Calculated properties

compound	symmetry	functional	result
platinum (Pt)	Fm-3m	r2SCAN	states at the Fermi level per eV per atom of its element (Pt 5d) 1.86
MoTaC	P4/nmm	r2SCAN	states at the Fermi level per eV per atom of its element (Ta 5d) 0.49; states at the Fermi level per eV per atom of its element (Mo 4d) 0.91; states at the Fermi level per eV per atom of its element (C 2p) 0.20
Zn₃Cu₂La	P6/mmm	r2SCAN	states at the Fermi level per eV per atom of its element (La 5d) 1.11; states at the Fermi level per eV per atom of its element (La 4f) 0.12; states at the Fermi level per eV per atom of its element (Cu 3d) 0.094; states at the Fermi level per eV per atom of its element (Zn 3d) 0.009
Y4In3Ga	P4/mmm	r2SCAN	states at the Fermi level per eV per atom of its element (Y 4d) 0.61; states at the Fermi level per eV per atom of its element (In 5s) 0.055; states at the Fermi level per eV per atom of its element (In 5p) 0.19; states at the Fermi level per eV per atom of its element (Ga 4s) 0.075; states at the Fermi level per eV per atom of its element (Ga 4p) 0.24